Simulation summary

TiIrPtCo in Pmmm / DFT-HSE06 (remark: without LO-TO splitting) / top zone-centre optical mode 262 cm-1
cubic Li2Ni6O7 in Fm-3m, #225 / DFT-r2SCAN / mass per unit volume 6.11 g/cc / E_compound − E_competing phases 112 meV per atom / atomization energy per atom 4.61 eV/atom / total DOS at the Fermi energy 0.29 per eV per atom
tetragonal NaNpO8W2 in I-4, #82 / r2SCAN+U / magnetic moment per atom 0.33 μ_B/atom
tetragonal Au2NiSc3 in P4/mmm, #123 / DFT-r2SCAN / NN Sc–Ni separation 2.77 Å / NN Sc–Au separation 2.91 Å
antiperovskite OSnSr3 in Pm-3m, #221, Sr self-interstitial (Sr_{i}) / r2SCAN+rVV10 with HSE06 band edges (remark: further charges may be stable) / (+1/+2) level relative to the valence band maximum 0.15 eV / (+1/+2) level's depth below the conduction band minimum 0.00 eV / (0/+1) level relative to the valence band maximum 0.16 eV / (0/+1) level's depth below the conduction band minimum 0.00 eV
Ca2In3Bi3 in Pmmm / r2SCAN+rVV10 / energy width ΔE of the hyperbolic window 0.00 eV / average imaginary part of the interband relative permittivity (800–2500 nm) 62
monoclinic AgGa2O6V in C2/c, #15 / r2SCAN shifted to the HSE06 gap / threshold energy for direct absorption of 1 per micrometer 3.76 eV / theoretical E_onset − E_g 0.01 eV / threshold energy for direct absorption of 10 per micrometer 3.93 eV / coefficient of direct absorption for 589 nm light 0.00 per μm / η_max of an ideal 0.5 μm thick solar cell (direct transitions only) 0.4 %
Zr5Si3B in P63/mcm / DFT-r2SCAN / average net Bader charge per Zr atom 1.37 e / average net Bader charge per Si atom -1.74 e / average net Bader charge per B atom -1.63 e
hexagonal GeHf6Sn2 in P-62m, #189 / PET-OMAD-S (machine-learned potential) (remark: without LO-TO splitting) / top zone-centre optical mode 272 cm-1
monoclinic AgCrS4Zr in P2/m, #10 / DFT-r2SCAN / highest phonon frequency ω_max 374 cm-1 / highest zone-center longitudinal optical phonon frequency 361 cm-1 / average phonon frequency 201 cm-1 / Debye temperature from the mean lattice vibrational frequency 386 K / largest phonon DOS gap 0 cm-1 / ZPVE 37.5 meV per atom
a-Ta-La-Al-O (cation ratio Ta:La:Al = 60:24:16) / r2SCAN+rVV10 (remark: a learned potential made the glass; this method failed its lab check; its conductivities tend to be low) / harmonic Allen-Feldman heat conductivity at 300 K 0.700 W/(m K) / thermal diffusivity a (T = 300 K) 0.311 mm²/s
rhombohedral Mo3N2 in R-3m, #166 / rev-vdW-DF2 / mass per unit volume 9.36 g/cc / E_compound − E_competing phases 8 meV per atom / total DOS at the Fermi energy 0.55 per eV per atom